First-principles data

Q: What does DFT-PBEsol give for GaInO3 (space group R3m)?
A: The mean electron mass is 0.12 m_e.

Q: What does r²SCAN+rVV10 give for Cs3KSe4 (space group Immm)?
A: The mean electron mass is 0.52 m_e.

Q: What does DFT-r2SCAN give for Pb(N3)Br (space group Pnma)?
A: The mean electron mass is 0.75 m_e.

Q: What does rVV10 give for BiC4O6Sb (space group Cm) (remark: doubtful: two programs disagree under rVV10)?
A: The mean electron mass is 1.37 m_e.

Q: What does TASK give for Ge4PbSi10Sn (space group Amm2)?
A: The mean electron mass is 0.23 m_e.

Task: estimate the r²SCAN+U result for CoMg6MnO8 (space group P4/mmm).
Answer: mean electron mass 47.00 m_e

Task: estimate the DFT-r2SCAN result for Ag2CuPS4 (space group Aem2).
Answer: mean electron mass 0.23 m_e

Task: estimate the DFT-r2SCAN result for Sr2Cu2MgO2Se2 (space group I4/mmm).
Answer: mean electron mass 0.22 m_e

Task: estimate the r²SCAN+D3(BJ) result for Ag2Li2S4Ti (space group I-42m) (remark: doubtful).
Answer: mean electron mass 0.87 m_e

Q: What does r²SCAN+rVV10 give for HfRb2Se6U2 (space group C2/m)?
A: The mean electron mass is 0.66 m_e.

Q: What does DFT-r2SCAN give for YTaPt2Sn2 (space group Pmn21)?
A: The mean electron mass is 0.88 m_e.

Task: estimate the DFT-r2SCAN result for B12AsP (space group R3m).
Answer: mean electron mass 0.35 m_e

Q: What does r²SCAN+rVV10 give for Cl6GaScTl2 (space group R-3)?
A: The mean electron mass is 1.20 m_e.

Task: estimate the r²SCAN+rVV10 result for AcDy2Te6Tl3 (space group C2/m).
Answer: mean electron mass 0.62 m_e

Q: What does DFT-r2SCAN give for Cl4FNa5 (space group I4/mmm)?
A: The mean electron mass is 0.48 m_e.

Q: What does r²SCAN+rVV10 give for Na3SmBr6 (space group R-3)?
A: The mean electron mass is 4.50 m_e.

Q: What does r²SCAN+rVV10 give for Cd5Cl12Ge (space group C2/m)?
A: The mean electron mass is 0.56 m_e.

Task: estimate the DFT-r2SCAN result for BGeNdO5 (space group P21/c).
Answer: mean electron mass 0.53 m_e

Task: estimate the r²SCAN+U result for BaMo2F8 (space group Immm).
Answer: mean electron mass 1.10 m_e

Task: estimate the DFT-r2SCAN result for HfO6SnSr2 (space group Fm-3m).
Answer: mean electron mass 0.37 m_e

Q: What does DFT-r2SCAN give for Ba2K14O9 (space group P-3)?
A: The mean electron mass is 0.47 m_e.

Q: What does DFT-PBEsol give for Ca2HfLi2Se5 (space group C2/m)?
A: The mean electron mass is 0.37 m_e.

Q: What does DFT-r2SCAN give for K2PdH2F8 (space group P21/c)?
A: The mean electron mass is 14.00 m_e.

Task: estimate the DFT-r2SCAN result for SrCePuN3 (space group P21/m).
Answer: mean electron mass 10.00 m_e